DFT results

We ran DFT (r2SCAN) on Ba6Sr2Pt (space group Fm-3m) and found that its average Bader volume of Ba is 50.6 Å3, its average Bader volume of Sr is 86.1 Å3 and its average Bader volume of Pt is 46.5 Å3.
When Mg₃₀ZnCoO₃₂ (space group P4/mmm) is calculated with r2SCAN+U, the average Bader volume of Mg is 4.5 Å3, the average Bader volume of Zn is 8.5 Å3, the average Bader volume of Co is 8.9 Å3 and the average Bader volume of O is 13.9 Å3.
We ran DFT (r2SCAN) on Y2AlSi (space group Amm2) and found that its average Bader volume of Y is 17.9 Å3, its average Bader volume of Al is 24.3 Å3 and its average Bader volume of Si is 33.7 Å3.
We ran DFT (r2SCAN) on Sc₂Rh₄ZnAl (space group P4/mmm) and found that its average Bader volume of Sc is 9.3 Å3, its average Bader volume of Rh is 20.1 Å3, its average Bader volume of Zn is 12.2 Å3 and its average Bader volume of Al is 7.1 Å3.
When Hf₆As₂S (space group C2/m) is calculated with DFT (r2SCAN), the average Bader volume of Hf is 17.8 Å3, the average Bader volume of As is 23.3 Å3 and the average Bader volume of S is 19.6 Å3.
We ran r2SCAN+rVV10 on K₂ZnSn₂Se₆ (space group P4/ncc) and found that its average Bader volume of K is 21.2 Å3, its average Bader volume of Zn is 14.5 Å3, its average Bader volume of Sn is 20.2 Å3 and its average Bader volume of Se is 36.9 Å3.
When Ca₂Pd₄Sn₃Ge (space group P-4m2) is calculated with DFT (r2SCAN), the average Bader volume of Ca is 15.0 Å3, the average Bader volume of Pd is 23.5 Å3, the average Bader volume of Sn is 23.5 Å3 and the average Bader volume of Ge is 20.8 Å3.
When Zr₃Pd₄Sb₄ (space group Pm) is calculated with DFT (r2SCAN), the average Bader volume of Zr is 15.4 Å3, the average Bader volume of Pd is 20.0 Å3 and the average Bader volume of Sb is 26.3 Å3.
When TiAu2Zn (space group Fm-3m) is calculated with DFT (r2SCAN), the average Bader volume of Ti is 9.9 Å3, the average Bader volume of Au is 21.4 Å3 and the average Bader volume of Zn is 12.1 Å3.
We ran DFT (r2SCAN) on Sc₂CuZn₁₆ (space group R3m) and found that its average Bader volume of Sc is 12.8 Å3, its average Bader volume of Cu is 14.7 Å3 and its average Bader volume of Zn is 15.0 Å3.
We ran r2SCAN+U on CsLiCeBr₅ (space group C2/c) and found that its average Bader volume of Cs is 40.7 Å3, its average Bader volume of Li is 4.1 Å3, its average Bader volume of Ce is 21.1 Å3 and its average Bader volume of Br is 45.8 Å3.
We ran DFT (r2SCAN) on Ti₂Pd₂GaAl (space group P-6m2) and found that its average Bader volume of Ti is 11.0 Å3, its average Bader volume of Pd is 22.7 Å3, its average Bader volume of Ga is 14.8 Å3 and its average Bader volume of Al is 9.6 Å3.
We ran DFT (r2SCAN) on LaTaON₂ (space group P2₁/c) and found that its average Bader volume of La is 18.0 Å3, its average Bader volume of Ta is 9.4 Å3, its average Bader volume of O is 11.7 Å3 and its average Bader volume of N is 13.4 Å3.
We ran DFT (r2SCAN) on LaNi6Si4 (space group P-6m2) and found that its average Bader volume of La is 18.5 Å3, its average Bader volume of Ni is 12.2 Å3 and its average Bader volume of Si is 12.8 Å3.
We ran DFT (r2SCAN) on BaTeO₃ (space group P2₁) and found that its average Bader volume of Ba is 25.4 Å3, its average Bader volume of Te is 25.9 Å3 and its average Bader volume of O is 18.5 Å3.
When MnPdCu₄ (space group C2/m) is calculated with DFT (r2SCAN), the average Bader volume of Mn is 11.1 Å3, the average Bader volume of Pd is 16.2 Å3 and the average Bader volume of Cu is 12.1 Å3.
We ran r2SCAN+rVV10 on BaTeF (space group C2/m) and found that its average Bader volume of Ba is 25.5 Å3, its average Bader volume of Te is 42.5 Å3 and its average Bader volume of F is 14.8 Å3.
We ran DFT (r2SCAN) on Ce₂O(PO₄)₂ (space group Cmce) and found that its average Bader volume of Ce is 15.8 Å3, its average Bader volume of P is 2.9 Å3 and its average Bader volume of O is 17.1 Å3.
We ran DFT (r2SCAN) on MnCoGe4 (space group I4/m) and found that its average Bader volume of Mn is 11.7 Å3, its average Bader volume of Co is 11.9 Å3 and its average Bader volume of Ge is 16.8 Å3.
We ran r2SCAN+rVV10 on Hf₄Te₅S (space group C2/m) and found that its average Bader volume of Hf is 14.7 Å3, its average Bader volume of Te is 35.1 Å3 and its average Bader volume of S is 21.6 Å3.
We ran DFT (r2SCAN) on La₂NiPd₃Al₄ (space group P-4m2) and found that its average Bader volume of La is 21.9 Å3, its average Bader volume of Ni is 20.8 Å3, its average Bader volume of Pd is 29.1 Å3 and its average Bader volume of Al is 10.2 Å3.
We ran DFT (r2SCAN) on La₂ZnSnO₆ (space group R-3) and found that its average Bader volume of La is 18.2 Å3, its average Bader volume of Zn is 8.4 Å3, its average Bader volume of Sn is 9.4 Å3 and its average Bader volume of O is 12.7 Å3.
We ran DFT (r2SCAN) on Be₃Al₂Si₆O₁₈ (space group P6/mcc) and found that its average Bader volume of Be is 1.5 Å3, its average Bader volume of Al is 3.2 Å3, its average Bader volume of Si is 2.7 Å3 and its average Bader volume of O is 15.6 Å3.
We ran DFT (r2SCAN) on Ca2Pd4Ga5 (space group Fmmm) and found that its average Bader volume of Ca is 14.1 Å3, its average Bader volume of Pd is 21.8 Å3 and its average Bader volume of Ga is 17.7 Å3.